Calculated properties

We ran PBE+D3(BJ) on AlIn5N6 (space group P-6m2) and found that its unit cell volume (Z = 1) is 227.2 Å³.